{"formula": "CuNCO", "sg": "P21/m, No. 11", "case": "+0.75% (001) biaxial strain", "xc": "TPSSh", "calculated direct gap Eg,dir [eV]": 4.098}
{"formula": "ScBiO4", "sg": "C2/c", "xc": "HSE", "calculated direct gap Eg,dir [eV]": 2.597}
{"formula": "BaPdO3", "sg": "P6322, No. 182", "xc": "GGA-PBEsol", "calculated direct gap Eg,dir [eV]": 1.752}
{"formula": "C2F6S", "sg": "P21/m, No. 11", "case": "at a pressure of 3 GPa", "xc": "HSE06+D3(BJ)", "calculated direct gap Eg,dir [eV]": 7.003}